SnSi3 (space group P3m1, No. 156) / HSE12s / calculated band-gap energy 0.40 eV
TiAuGa (space group R3m, No. 160), temperature: 300 / r2SCAN / κ_L along c at 300 K (r2SCAN-BTE) 11.42 W/mK